{"formula": "Y2Fe4Si3Ge", "sg": "Amm2", "case": "+1.2% biaxial strain in the (001) plane", "xc": "SCAN", "average DOS within approximately ±0.2 eV of the Fermi level [states/eV per atom]": 0.737}
{"formula": "Zr4AlGe7", "sg": "I-4m2", "case": "(001) surface", "xc": "RPBE", "remark": "on the first side of (001), O next to Zr, H to Ge", "final-state energy EFS for H₂O dissociation (adjacent fragments, RPBE) [eV]": 0.27}
{"formula": "tetragonal TaTl₂Zn", "sg": "P4/mmm, No. 123", "xc": "BEEF-vdW", "volume [Å³/atom]": 21.3}
{"formula": "amorphous Zr47Ti31Hf11Mg11 oxide", "xc": "r²SCAN+rVV10", "remark": "a learned potential made the glass", "mean Born effective charge (BEC) on hafnium atoms [e]": 5.18, "mean Born effective charge (BEC) on magnesium atoms [e]": 2.28, "mean Born effective charge (BEC) on oxygen atoms [e]": -2.54, "mean Born effective charge (BEC) on titanium atoms [e]": 4.85, "mean Born effective charge (BEC) on zirconium atoms [e]": 5.30}
{"formula": "monoclinic ordered K₀.₄Na₀.₆At", "sg": "C2/m, No. 12", "xc": "r²SCAN+rVV10", "energy above hull (E_hull) [meV/atom]": 32, "mass density [g cm⁻³]": 4.86, "energy of formation including the spin-orbit interaction [eV atom⁻¹]": -1.208}
{"formula": "rhombohedral AsLi₂Na", "sg": "R3m, No. 160", "xc": "SG4", "volume [Å³/atom]": 20.6}
{"formula": "trigonal Cl₆KPuU", "sg": "P3̄1c, No. 163", "xc": "r²SCAN+U", "μ_U [Bohr magnetons]": 2.76, "μ_Pu [Bohr magnetons]": 5.44}
{"formula": "Zn5O4F2", "sg": "Pnnm", "xc": "r2SCAN meta-GGA", "magnetic moment [μB/atom]": 0.00}
{"formula": "orthorhombic InNb₅", "sg": "Cmmm, No. 65", "xc": "r2SCAN meta-GGA", "calculated energy gap [eV]": 0.00}
{"formula": "SnSe2", "sg": "I-42d", "case": "-4.5% uniaxial strain along [110], other dimensions held", "xc": "HSE06 hybrid DFT", "calculated energy gap [eV]": 2.26, "experiment": "SnSe2 (P-3m1): band gap = 1.0 eV (n-type)"}
{"formula": "cubic HNa₃O₄Se", "sg": "P4̄3m, No. 215", "xc": "DFT (PBEsol)", "polycrystalline Poisson's ratio ν (Hill average)": 0.319, "polycrystalline longitudinal sound velocity [km/s]": 4.590, "transverse acoustic velocity vT in polycrystalline form [km/s]": 2.368, "Debye temperature (elastic) [K]": 325.1}
{"formula": "Rb2AgLaCl6", "sg": "Fm-3m", "case": "+1.5% biaxial strain in the (110) plane, other dimensions held", "xc": "r2SCAN meta-GGA", "ΔE vs. the undeformed cell [meV/atom]": 1.664, "average in-plane normal stress (+ tensile, − compressive) [GPa]": 0.672}
{"formula": "shandite-type Ni3Pb2Se2", "sg": "R-3m", "xc": "r2SCAN meta-GGA", "(ρλ)_max (worst transport axis) [×10⁻¹⁶ Ω m²]": 38.4, "spin polarization P of the electric current [%]": 25}
{"formula": "orthorhombic Ag₂GaLa", "sg": "Amm2, No. 38", "xc": "r2SCAN meta-GGA", "number of 4s electrons per gallium atom in filled states": 1.2, "centre of gravity of the occupied Ga 4s states with respect to the Fermi energy [eV]": -6.38, "number of 4p electrons per gallium atom in filled states": 2.4, "centre of gravity of the occupied Ga 4p states with respect to the Fermi energy [eV]": -2.44}
{"formula": "orthorhombic PdSmSn", "sg": "Pnma, No. 62", "xc": "r2SCAN meta-GGA", "(ρλ)_max (worst transport axis) [×10⁻¹⁶ Ω m²]": 26.4}
{"formula": "triclinic O₆TaVZn", "sg": "P1, No. 1", "xc": "PBEsol+DMFT", "calculated energy gap [eV]": 2.64}